HSE06 predicts that V$_7$TiLu$_3$PO$_{24}$ [P1, #1] has a net moment of 0.00 μB per atom.

r2SCAN+rVV10 gives C8H9N3O2 [P-1] a shear modulus of 6.0 GPa, a Young's modulus of 15.8 GPa, a Poisson ratio of 0.32, a density of 1.56 g/cm³, a hydrostatic bulk modulus of 13.3 GPa and a universal anisotropy index of 4.3.

LDA gives Ga$_2$Pd$_9$Hf [P4/mmm, #123] a density of states within about 0.4 eV of the Fermi level of 0.587 states/eV per atom.

r2SCAN+rVV10 gives Cu$_3$Pb$_2$Cl$_8$ [C2/m, #12] an energy of formation of -0.99 eV per atom.

r2SCAN predicts that ordered Zr$_{0.5}$Ti$_{0.5}$Ir [Cmcm, #63] has a colour CIELAB (L*) of 77, a colour CIELAB (a*) of -1, a colour CIELAB (b*) of 0.00 and a colour CIELAB (C*) of 1.

r2SCAN + spin-orbit coupling predicts that CuY$_2$RbS$_4$ [Cmcm, #63] (remark: The undoped crystal's own electrons and holes change the coefficient by 10 μV/K or more up to 10¹⁸ per cm³ at 900 K, and the second set's often at heavier doping and lower temperature too. Those values hang on the gap, and on giving electrons and holes the same relaxation time. r2SCAN usually makes a gap too narrow) has a undoped Seebeck coefficient (600 K) of -538 μV/K and a undoped Seebeck coefficient (900 K) of -419 μV/K.

r2SCAN predicts that Mn$_2$Cd$_2$SeTe$_3$ [P3m1, #156] (remark: not the ground state) has a volume of 31.9 Å³ per atom.

SevenNet-0 (machine-learned potential) predicts that GaAuZr [Pnma, #62] (remark: doubtful: it relaxed to a cell whose proportions differ from the given one's by over 8%) has an energy of formation of -0.61 eV per atom.